DFT results

- AlP/GaP on GaP(001): HSE06 + spin-orbit coupling conduction band step from AlP to GaP 0.612 eV, valence band step from GaP to AlP -0.598 eV, calculated band gap E_g of AlP 2.204 eV, calculated band gap E_g of GaP 2.218 eV [experimental value: the interface of AlP with GaP (zincblende): valence band offset = 0.55 eV (GaP's edge is the higher)]
- Al0.625Ga0.375As0.875Sb0.125/InGaP (In content 50%) heterostructure on GaAs(001): HSE06 + spin-orbit coupling conduction band step from Al0.625Ga0.375As0.875Sb0.125 to In0.5Ga0.5P -0.111 eV, valence band step from In0.5Ga0.5P to Al0.625Ga0.375As0.875Sb0.125 0.438 eV, calculated band gap E_g of Al0.625Ga0.375As0.875Sb0.125 1.61 eV, calculated band gap E_g of In0.5Ga0.5P 1.94 eV
- In0.5Ga0.5As0.875P0.125/In0.875Al0.125As0.1875P0.8125 heterostructure on InP(001): HSE06 + spin-orbit coupling conduction band step from In0.5Ga0.5As0.875P0.125 to In0.875Al0.125As0.1875P0.8125 0.304 eV, valence band step from In0.875Al0.125As0.1875P0.8125 to In0.5Ga0.5As0.875P0.125 0.356 eV, calculated band gap E_g of In0.5Ga0.5As0.875P0.125 0.747 eV, calculated band gap E_g of In0.875Al0.125As0.1875P0.8125 1.407 eV
- AlGaN (Al content 25%)/AlGaN (Al content 50%) heterostructure on Al0.25Ga0.75N(0001): HSE06 + spin-orbit coupling conduction band step from Al0.25Ga0.75N to Al0.5Ga0.5N 0.290 eV, calculated band gap E_g of Al0.25Ga0.75N 3.766 eV, calculated band gap E_g of Al0.5Ga0.5N 4.231 eV